Computed values

DFT-PBEsol gives Mo8Zn (I4/mmm) a volume of the unit cell of 273.4 Å³ and a number of formula units Z of 2.

MACE-MPA-0 (machine-learned potential) predicts that rhombohedral Ca<sub>3</sub>Nb<sub>2</sub>O<sub>8</sub> (R-3m) has a volume of the unit cell (hexagonal axes, Z = 3) of 591.1 Å³.

DFT-r2SCAN gives hexagonal ScZr<sub>8</sub>O<sub>9</sub> (P-6) a volume of the unit cell (18 atoms) of 229.9 Å³.

DFT-r2SCAN predicts that tetragonal Ba<sub>8</sub>LaYN<sub>10</sub> (P4) has a volume of the unit cell of 422.8 Å³, a number of atoms in the cell of 20 and a volume per atom of 21.14 Å³.

r2SCAN+rVV10 gives monoclinic TlZnSnBr<sub>5</sub> (C2/c) a volume of the unit cell (32 atoms) of 1083 Å³.

DFT-r2SCAN predicts that cubic Ac<sub>3</sub>Te<sub>4</sub> (I-43d) has a volume of the unit cell of 1002 Å³ and a number of atoms in the cell of 28.

DFT-r2SCAN predicts that tetragonal Re<sub>2</sub>OsAl<sub>2</sub> (I4/mmm) has a volume of the unit cell (Z = 2) of 140.0 Å³ and a volume per atom of 14.00 Å³.

AM05 gives rhombohedral Ni<sub>2</sub>PdCu<sub>3</sub>P<sub>6</sub> (R-3) a volume of the unit cell (hexagonal axes, 36 atoms) of 487.9 Å³.

SevenNet-l3i5 (machine-learned potential) predicts that orthorhombic KYTi<sub>2</sub>O<sub>6</sub> (Amm2) has a volume of the unit cell (20 atoms) of 243.0 Å³ and a volume per atom of 12.15 Å³.

r2SCAN+D3(BJ) predicts that orthorhombic Ta<sub>3</sub>NbS<sub>8</sub> (Imm2) has a volume of the unit cell of 461.4 Å³ and a number of formula units Z of 2.

DFT-r2SCAN predicts that tetragonal Zr<sub>2</sub>Ni<sub>9</sub>Sn (P4/mmm) has a volume of the unit cell of 152.6 Å³ and a number of atoms in the cell of 12.

DFT-r2SCAN predicts that trigonal WPdTe<sub>3</sub>Se (P3m1) (remark: doubtful: it relaxed to a cell whose proportions differ from the given one's by over 8%) has a volume of the unit cell of 158.1 Å³ and a number of atoms in the cell of 6.